Calculated properties

With rev-vdW-DF2, we obtain for Mo1 Se2 Te6 W3 (Pm) a volume of the unit cell of 308.2 Å³, a number of formula units Z of 1 and a volume per atom of 25.68 Å³.
With HSE06, we obtain for beta-RbCrCl3 (remark: not the ground state) a unit-cell volume of 568.3 Å³, a number of atoms in the cell of 20 and a volume per atom of 28.41 Å³.
Calculations on Sb1 Sc4 Te3 (P6_3/mmc) with r2SCAN+rVV10 yield a conventional cell volume of 405.3 Å³ and a number of atoms in the cell of 16.
With r2SCAN, we obtain for MgCu4Sn (F-43m) a cell volume of 341.3 Å³, a number of atoms in the cell of 24 and a volume per atom of 14.22 Å³.
Calculations on PbTiO3 (R3m) with HSE06 yield a cell volume V (hexagonal axes) of 187.2 Å³ and a number of formula units Z of 3.
With WC, we obtain for F1 Mg6 N1 Si2 (Fm-3m) a unit cell volume of 635.8 Å³ and a number of atoms in the cell of 40.
Calculations on Al3 Ga1 Ge4 O14 (P1) with PBEsol yield a unit cell volume (22 atoms) of 257.1 Å³.
With HSE06, we obtain for Br6 Ca1 K2 Pb1 (R3) a volume of the conventional unit cell (hexagonal axes) of 1118 Å³, a number of atoms in the cell of 30 and a volume per atom of 37.26 Å³.